r2SCAN predicts that a (001) slab of orthorhombic CoGe in Pnma, no. 62 (top layer Ge, then Co, from the bulk band edges) has a surface electron affinity of 4.52 eV. PBEsol+DMFT gives cubic Ti3InN in Pm-3m, no. 221 (+2% biaxial strain parallel to (001)) a largest lasting moment of a d shell in the paramagnet of 0.292 μB, a largest instantaneous moment of a d shell of 1.635 μB and a mass enhancement of the quasiparticles of 1.366. r2SCAN+rVV10 with HSE06 band edges predicts that the H interstitial in monoclinic InGa2Te3 in C2/m, no. 12 (Δμ at the growth limit of lowest defect ΔH_f) has a formation energy with Fermi level at valence band top (charge +1) of 0.73 eV, a formation energy with Fermi level at valence band top (charge 0) of 2.13 eV and a formation energy with Fermi level at valence band top (charge -1) of 2.57 eV. r2SCAN+rVV10 gives Mg2Sn2AsP3 in C2 (at 300 K) a median free path (heat carriers) of 220 nm, a median speed (heat carriers) of 2.6 km/s and a median lifetime (heat carriers) of 79 ps.